Formula & Symmetry & Theory & Remark & Result \\
\hline
Ni$_{3}$GaSi$_{5}$ & Imm2 & r²SCAN & - & net moment 0.00 μB/formula unit \\
Y4O4S3 & Amm2 & r²SCAN & - & total magnetic moment per formula unit 0.00 μB \\
Cd2Tl5 & I4/mmm & r2SCAN+rVV10 & - & magnetic moment 0.00 μB per formula unit \\
Ba$_{2}$GeS$_{3}$F$_{2}$ & Pnma & r²SCAN & - & total spin moment 0.00 μB/formula unit \\
Tl$_{3}$Hg$_{2}$ScO$_{3}$ & P2$_{1}$/m & r2SCAN+rVV10 & - & net magnetic moment 0.00 μB/formula unit \\
In$_{2}$Te$_{3}$ & R$\bar{3}$c & r2SCAN+rVV10 & - & total magnetic moment 0.00 μB/formula unit \\
Ba$_{3}$(AsO$_{4}$)$_{2}$ & R$\bar{3}$m & HSE & - & net magnetic moment 0.00 μB/formula unit \\
BiSc$_{16}$In$_{15}$O$_{48}$ & R3 & r2SCANh & - & M$_{tot}$ 0.00 μB per formula unit \\
Fe$_{3}$NiCo$_{2}$ & Cmmm & GGA-PBEsol & another spin order may be lower & net moment per formula unit 12.10 μB \\
Bi$_{5}$Ga$_{2}$O$_{5}$F$_{6}$ & P4/mmm & r²SCAN & - & total magnetic moment per formula unit 0.00 Bohr magnetons \\
Rb$_{2}$MgI$_{2}$Cl$_{2}$ & I4/mmm & r2SCAN+rVV10 & - & magnetic moment 0.00 μB per formula unit \\
TiCrP8 & C2 & MS-PBEl & another spin order may be lower & total spin moment per formula unit 1.25 μB \\
KCuIn$_{2}$Se$_{4}$ & Cc & r²SCAN & - & total spin moment per formula unit 0.00 μB \\
double perovskite Ba$_{2}$NiWO$_{6}$ & - & r2SCAN+U+rVV10 & - & total spin moment per formula unit 0.00 μB \\
TaSBr & F-43m & r²SCAN & - & net magnetic moment 0.50 μB/formula unit \\
LiTaMoO$_{6}$ & Cm & r²SCAN & - & M$_{tot}$ 0.00 μB per formula unit \\